Formula, Space group, Method, Result
BaNi4Sn12, "Im-3, cubic", r2SCAN, unit-cell volume 792.9 Å³; number of formula units Z 2
Y6MoO12, "R-3, rhombohedral", HSE06, unit cell volume (hexagonal axes) 762.2 Å³; number of atoms in the cell 57; volume per atom 13.37 Å³
CsBrCl2, "R-3m, rhombohedral", TPSS, unit cell volume (hexagonal axes) 449.5 Å³; number of atoms in the cell 12
AlB2-type ScB2, "P6/mmm, hexagonal", PBEsol, volume of the unit cell (Z = 1) 29.48 Å³; volume per atom 9.828 Å³
Zr3VTi4Si8, "Pmm2, orthorhombic", PBE, volume of the conventional unit cell 255.4 Å³; number of atoms in the cell 16; volume per atom 15.96 Å³
TaW2Ti, "Imm2, orthorhombic", LDA, cell volume (8 atoms) 126.7 Å³
W2(PO4)3, "P2_1/c, monoclinic", r²SCAN+U, unit cell volume (68 atoms) 897.6 Å³; volume per atom 13.20 Å³
Sn2TeO7, "P2_12_12, orthorhombic", r²SCAN+rVV10, unit-cell volume 463.2 Å³; number of atoms in the cell 40; volume per atom 11.58 Å³